At the vdW-DF-cx level, HfN₂Pb [P4/nmm] shows a unit-cell volume of 128.8 Å³, a number of atoms in the cell of 8 and a volume per atom of 16.10 Å³.